* 2H-ScCuO$_2$: rigid-ion Morse (force field) unit cell volume (8 atoms) 101.8 Å³
* Rb2PtAu2 (Immm): r2SCAN meta-GGA unit cell volume (Z = 2) 277.0 Å³
* BeMgSe$_2$ (Cm): r2SCAN meta-GGA unit cell volume (Z = 4) 342.2 Å³
* SnIn$_2$Ca (P4/mmm): AM05 unit cell volume (4 atoms) 102.4 Å³
* Al$_2$Mn$_3$Si$_4$ (C2): r2SCAN meta-GGA unit cell volume (Z = 2) 214.7 Å³, volume per atom 11.93 Å³
* CoCaSi (P4/nmm): r²SCAN+rVV10 unit cell volume (Z = 2) 112.2 Å³, volume per atom 18.70 Å³
* C$_8$H$_8$N$_{18}$O$_8$ (P-1): SevenNet-0+D3(BJ) (machine-learned potential) (remark: doubtful: it relaxed to a cell whose proportions differ from the given one's by over 8%) unit cell volume 457.9 Å³, number of atoms in the cell 42, volume per atom 10.90 Å³
* Ba2C2I (P-1): r²SCAN+rVV10 unit cell volume (Z = 2) 301.2 Å³
* Cu$_3$GaLa$_2$O$_6$ (C2/m): DFT (PBEsol) (remark: doubtful: it relaxed to a cell whose proportions differ from the given one's by over 8%) unit cell volume 365.6 Å³, number of atoms in the cell 24, volume per atom 15.23 Å³
* Ir$_5$Mo$_4$Ge (P2$_1$/c): r2SCAN meta-GGA unit cell volume 1190 Å³, number of formula units Z 8, volume per atom 14.87 Å³
* Zn$_3$MgSc$_4$ (P4/mmm): r2SCAN meta-GGA unit cell volume 157.7 Å³, number of formula units Z 1
* SnGe$_2$Si$_5$ (Pmm2): HSE06 hybrid DFT unit cell volume 179.0 Å³, number of formula units Z 1
* AuKTe (P6$_3$/mmc): HSE06 hybrid DFT unit cell volume (Z = 2) 190.2 Å³
* KLiO2Pd (C2/m): HSE06 hybrid DFT unit cell volume (20 atoms) 324.3 Å³, volume per atom 16.21 Å³
* Na$_3$Rb$_3$As$_2$ (R-3m): OFR2 unit cell volume (hexagonal axes) 868.7 Å³, number of formula units Z 3, volume per atom 36.20 Å³
* Ni$_4$Fe$_3$V (Fmmm): r²SCAN+rVV10 unit cell volume 715.5 Å³, number of atoms in the cell 64, volume per atom 11.18 Å³
* AuSc$_3$C (Imma): r2SCAN meta-GGA unit cell volume 357.6 Å³, number of atoms in the cell 20
* CuLuRbTe$_3$ (Cmcm): r²SCAN+rVV10 unit cell volume 755.8 Å³, number of atoms in the cell 24, volume per atom 31.49 Å³
* antiperovskite SnBa$_3$O: DFT-LDA unit cell volume (Z = 1) 151.1 Å³
* ZnPt$_3$V$_2$ (P4/mmm): DFT (PBEsol) unit cell volume 83.14 Å³, number of atoms in the cell 6
* Nb$_2$Ti$_3$ (I4/mmm): r2SCAN meta-GGA unit cell volume 174.0 Å³, number of atoms in the cell 10
* Mg$_2$BaN$_2$ (P-3m1): DFT (PBEsol) unit cell volume 77.60 Å³, number of atoms in the cell 5
* NOClF2 (Pm): r2SCAN meta-GGA unit cell volume 79.70 Å³, number of formula units Z 1, volume per atom 15.94 Å³
* AgN48W23 (C2): r2SCAN meta-GGA unit cell volume (Z = 2) 3021 Å³, volume per atom 20.98 Å³